BaGdZn3GaO7 (P63mc)
functional: r2SCAN
energy above hull: 0.0 meV/atom
cohesive energy: 4.93 eV/atom
density: 6.13 g/cm³

K<sub>6</sub>AlAs<sub>2</sub> (Ibam, no. 72)
functional: r2SCAN
remark: the magnetic order is undecided
net moment: 0.06 μB per atom

LiTl<sub>2</sub>TiCl<sub>6</sub> (C2/m, no. 12)
functional: r2SCAN+U+rVV10
electron mass (along b): 2.8 m_e
electron mass (at 2° from a): 24 m_e
electron mass (at 2° from the normal to the ab plane): 27 m_e

Ca<sub>2</sub>FeNbO<sub>6</sub> (P2<sub>1</sub>/c, no. 14)
functional: r2SCAN+U
field gradient Vzz (Ca): -2.17 ×10²¹ V/m²
field gradient's asymmetry (Ca): 0.15
quadrupole coupling size (Ca): 2.14 MHz
highest NQR line (Ca): 0.457 MHz
field gradient Vzz (Fe): -0.77 ×10²¹ V/m²
field gradient's asymmetry (Fe): 0.40

Cs<sub>2</sub>Gd<sub>2</sub>TeS<sub>3</sub> (P3m1, no. 156)
functional: r2SCAN+rVV10
energy above hull: 25 meV/atom
cohesive energy: 4.73 eV/atom
density: 5.30 g/cm³
formation energy with spin-orbit coupling: -1.990 eV/atom

cubic Sc<sub>2</sub>O<sub>3</sub>, Si interstitial (Si<sub>i</sub>)
functional: DD-RSH-CAM
transition level above valence band (+4/+2): 4.71 eV
transition level below conduction band (+4/+2): 2.57 eV
transition level above valence band (+2/0): 5.44 eV
transition level below conduction band (+2/0): 1.85 eV
transition level above valence band (0/-2): 6.03 eV
transition level below conduction band (0/-2): 1.26 eV

Cd<sub>3</sub>BeSe<sub>4</sub> (P-43m, no. 215), Br-for-Se substitution (BrSe), at the defect's most favorable μ limit
functional: r2SCAN+rVV10 with HSE06 band edges
formation energy with Fermi level in mid gap: 0.05 eV

Nb<sub>2</sub>RhGa<sub>3</sub> (P6<sub>3</sub>/mmc, no. 194)
functional: r2SCAN
reflectance (450 nm): 52 %
reflectance (550 nm): 50 %
reflectance (633 nm): 51 %
reflectance (650 nm): 52 %